Computed values

At the r2SCAN + SOC level, conduction electrons in CaSc$_{2}$O$_{4}$ (Pnma) shows a highest power factor normalised by the relaxation time at 300 K of 5.0 ×10¹⁰ W/(m K² s), a highest power factor normalised by the relaxation time at 600 K of 13 ×10¹⁰ W/(m K² s) and a highest power factor normalised by the relaxation time at 900 K of 22 ×10¹⁰ W/(m K² s).
At the r2SCAN + SOC level, holes in the valence band of Cs$_{2}$Te$_{5}$ (Cmcm) (remark: The undoped crystal's own electrons and holes change the coefficient by 10 μV/K or more up to 10¹⁸ per cm³ at 600 K and up to 10¹⁹ at 900 K, and the second set's often at heavier doping and lower temperature too. Those values, of which some even have their sign reversed, hang on the gap, and on giving electrons and holes the same relaxation time. r2SCAN usually makes a gap too narrow. HSE06 gives these bands a gap of 0.83 eV) shows a (PF/τ)_max (300 K, abs(S) ≥ 100 μV/K) of 3.2 ×10¹⁰ W/(m K² s).
According to HSE06 + SOC, holes in the valence band of B1 CdSe has a highest power factor normalised by the relaxation time at 300 K of 100 ×10¹⁰ W/(m K² s), a highest power factor normalised by the relaxation time at 600 K of 190 ×10¹⁰ W/(m K² s) and a highest power factor normalised by the relaxation time at 900 K of 250 ×10¹⁰ W/(m K² s).
At the HSE06 + SOC level, conduction electrons in In$_{6}$TeO$_{12}$ (R-3) shows a highest power factor normalised by the relaxation time at 300 K of 2.0 ×10¹⁰ W/(m K² s), a highest power factor normalised by the relaxation time at 600 K of 5.4 ×10¹⁰ W/(m K² s) and a highest power factor normalised by the relaxation time at 900 K of 9.8 ×10¹⁰ W/(m K² s).
According to HSE06 + SOC, conduction electrons in Pb$_{3}$SnTe$_{4}$ (P4/mmm) has a highest power factor normalised by the relaxation time at 300 K of 7.0 ×10¹⁰ W/(m K² s), a highest power factor normalised by the relaxation time at 600 K of 26 ×10¹⁰ W/(m K² s) and a highest power factor normalised by the relaxation time at 900 K of 55 ×10¹⁰ W/(m K² s).
According to r2SCAN + SOC, holes in the valence band of MgZn$_{2}$Se$_{3}$ (Cc) has a highest power factor normalised by the relaxation time at 300 K of 7.8 ×10¹⁰ W/(m K² s), a highest power factor normalised by the relaxation time at 600 K of 26 ×10¹⁰ W/(m K² s) and a highest power factor normalised by the relaxation time at 900 K of 46 ×10¹⁰ W/(m K² s).
At the r2SCAN + SOC level, holes in the valence band of CoSbS (Pbca) (remark: The undoped crystal's own electrons and holes change the coefficient by 10 μV/K or more up to 10¹⁹ per cm³ at 600 K and up to 10²⁰ at 900 K, and the second set's often at heavier doping and lower temperature too. Those values, of which some even have their sign reversed, hang on the gap, and on giving electrons and holes the same relaxation time. r2SCAN usually makes a gap too narrow. HSE06 gives these bands a gap of 1.32 eV) shows a highest power factor normalised by the relaxation time at 300 K of 16 ×10¹⁰ W/(m K² s), a highest power factor normalised by the relaxation time at 600 K of 32 ×10¹⁰ W/(m K² s) and a highest power factor normalised by the relaxation time at 900 K of 39 ×10¹⁰ W/(m K² s).
According to r2SCAN + SOC, conduction electrons in HP-Bi$_{2}$O$_{3}$ has a highest power factor normalised by the relaxation time at 300 K of 4.2 ×10¹⁰ W/(m K² s), a highest power factor normalised by the relaxation time at 600 K of 11 ×10¹⁰ W/(m K² s) and a highest power factor normalised by the relaxation time at 900 K of 19 ×10¹⁰ W/(m K² s).
According to HSE06 + SOC, holes in the valence band of Ca$_{3}$(BO$_{3}$)$_{2}$ (R-3c) has a highest power factor normalised by the relaxation time at 300 K of 15 ×10¹⁰ W/(m K² s), a highest power factor normalised by the relaxation time at 600 K of 29 ×10¹⁰ W/(m K² s) and a highest power factor normalised by the relaxation time at 900 K of 36 ×10¹⁰ W/(m K² s).
At the r2SCAN + SOC level, holes in the valence band of Rh2O3(II)-type In$_{2}$O$_{3}$ (remark: The undoped crystal's own electrons and holes change the coefficient by 10 μV/K or more up to 10¹⁸ per cm³ at 900 K, and the second set's often at heavier doping and lower temperature too. Those values hang on the gap, and on giving electrons and holes the same relaxation time. r2SCAN usually makes a gap too narrow. HSE06 gives these bands a gap of 2.48 eV; The holes are so heavy that they may hop rather than move in bands, which the calculation assumes) shows a highest power factor normalised by the relaxation time at 300 K of 27 ×10¹⁰ W/(m K² s), a highest power factor normalised by the relaxation time at 600 K of 29 ×10¹⁰ W/(m K² s) and a highest power factor normalised by the relaxation time at 900 K of 29 ×10¹⁰ W/(m K² s).
At the HSE06 + SOC level, conduction electrons in La$_{2}$Ta$_{2}$O$_{7}$F$_{2}$ (C2/m) shows a highest power factor normalised by the relaxation time at 300 K of 14 ×10¹⁰ W/(m K² s), a highest power factor normalised by the relaxation time at 600 K of 25 ×10¹⁰ W/(m K² s) and a highest power factor normalised by the relaxation time at 900 K of 32 ×10¹⁰ W/(m K² s).
At the r2SCAN + SOC level, conduction electrons in Ag$_{2}$Al$_{2}$TeSe$_{3}$ (C2) shows a highest power factor normalised by the relaxation time at 300 K of 1.6 ×10¹⁰ W/(m K² s), a highest power factor normalised by the relaxation time at 600 K of 4.4 ×10¹⁰ W/(m K² s) and a highest power factor normalised by the relaxation time at 900 K of 7.8 ×10¹⁰ W/(m K² s).
At the HSE06 + SOC level, electrons in NaTaN2 (R-3m) shows a highest power factor normalised by the relaxation time at 300 K of 15 ×10¹⁰ W/(m K² s), a highest power factor normalised by the relaxation time at 600 K of 44 ×10¹⁰ W/(m K² s) and a highest power factor normalised by the relaxation time at 900 K of 82 ×10¹⁰ W/(m K² s).
According to r2SCAN + SOC, conduction electrons in LaAg$_{2}$BiO$_{2}$Se$_{2}$ (P4mm) (remark: The undoped crystal's own electrons and holes change the coefficient by 10 μV/K or more up to 10¹⁸ per cm³ at 600 K and up to 10¹⁹ at 900 K, and the second set's often at heavier doping and lower temperature too. Those values hang on the gap, and on giving electrons and holes the same relaxation time. r2SCAN usually makes a gap too narrow. HSE06 gives these bands a gap of 0.92 eV) has a highest power factor normalised by the relaxation time at 300 K of 2.3 ×10¹⁰ W/(m K² s), a highest power factor normalised by the relaxation time at 600 K of 6.3 ×10¹⁰ W/(m K² s) and a highest power factor normalised by the relaxation time at 900 K of 11 ×10¹⁰ W/(m K² s).
According to r2SCAN + SOC, holes in the valence band of Ca$_{2}$Ti$_{2}$SnO$_{8}$ (C2/m) has a highest power factor normalised by the relaxation time at 300 K of 21 ×10¹⁰ W/(m K² s), a highest power factor normalised by the relaxation time at 600 K of 29 ×10¹⁰ W/(m K² s) and a highest power factor normalised by the relaxation time at 900 K of 30 ×10¹⁰ W/(m K² s).
At the HSE06 + SOC level, electrons in PtGeSe (Pca21) shows a (PF/τ)_max (300 K, abs(S) ≥ 100 μV/K) of 6.7 ×10¹⁰ W/(m K² s), a (PF/τ)_max (600 K, abs(S) ≥ 100 μV/K) of 20 ×10¹⁰ W/(m K² s) and a (PF/τ)_max (900 K, abs(S) ≥ 100 μV/K) of 44 ×10¹⁰ W/(m K² s).
According to HSE06 + SOC, conduction electrons in BaAg$_{2}$TiSe$_{3}$S (P1) has a highest power factor normalised by the relaxation time at 300 K of 7.9 ×10¹⁰ W/(m K² s), a highest power factor normalised by the relaxation time at 600 K of 23 ×10¹⁰ W/(m K² s) and a highest power factor normalised by the relaxation time at 900 K of 30 ×10¹⁰ W/(m K² s).
According to r2SCAN + SOC, conduction electrons in SrMg$_{2}$N$_{2}$ (P-3m1) has a highest power factor normalised by the relaxation time at 300 K of 14 ×10¹⁰ W/(m K² s), a highest power factor normalised by the relaxation time at 600 K of 40 ×10¹⁰ W/(m K² s) and a highest power factor normalised by the relaxation time at 900 K of 72 ×10¹⁰ W/(m K² s).
At the r2SCAN + SOC level, electrons in AuAlTe (C2/m) (remark: The undoped crystal's own electrons and holes change the coefficient by 10 μV/K or more up to 10²¹ per cm³ at 300 K, up to 10²¹ at 600 K and up to 10²¹ at 900 K, and the second set's often at heavier doping and lower temperature too. Those values hang on the overlap, and on giving electrons and holes the same relaxation time. r2SCAN can close a real gap. HSE06 gives these bands no gap) shows a highest power factor normalised by the relaxation time at 300 K of 5.4 ×10¹⁰ W/(m K² s), a highest power factor normalised by the relaxation time at 600 K of 20 ×10¹⁰ W/(m K² s) and a highest power factor normalised by the relaxation time at 900 K of 36 ×10¹⁰ W/(m K² s).
At the HSE06 + SOC level, holes in the valence band of Sr$_{3}$TeSe$_{2}$ (Immm) shows a highest power factor normalised by the relaxation time at 300 K of 4.3 ×10¹⁰ W/(m K² s), a highest power factor normalised by the relaxation time at 600 K of 14 ×10¹⁰ W/(m K² s) and a highest power factor normalised by the relaxation time at 900 K of 25 ×10¹⁰ W/(m K² s).
At the r2SCAN + SOC level, conduction electrons in LaOS (Cmce) shows a highest power factor normalised by the relaxation time at 300 K of 59 ×10¹⁰ W/(m K² s), a highest power factor normalised by the relaxation time at 600 K of 100 ×10¹⁰ W/(m K² s) and a highest power factor normalised by the relaxation time at 900 K of 120 ×10¹⁰ W/(m K² s).
According to HSE06 + SOC, conduction electrons in Ba$_{3}$Sc(CO$_{3}$)F$_{7}$ (Cmcm) (remark: The electrons are so heavy that they may hop rather than move in bands, which the calculation assumes) has a highest power factor normalised by the relaxation time at 300 K of 2.8 ×10¹⁰ W/(m K² s) and a highest power factor normalised by the relaxation time at 600 K of 3.1 ×10¹⁰ W/(m K² s).
According to HSE06 + SOC, holes in the valence band of BaPt$_{2}$S$_{3}$ (P4$_{1}$2$_{1}$2) has a (PF/τ)_max (300 K, abs(S) ≥ 100 μV/K) of 5.1 ×10¹⁰ W/(m K² s).
At the HSE06 + SOC level, conduction electrons in ordered Cd$_{0.5}$Zn$_{0.5}$Te (I-42d) shows a highest power factor normalised by the relaxation time at 300 K of 1.3 ×10¹⁰ W/(m K² s), a highest power factor normalised by the relaxation time at 600 K of 3.5 ×10¹⁰ W/(m K² s) and a highest power factor normalised by the relaxation time at 900 K of 7.2 ×10¹⁰ W/(m K² s).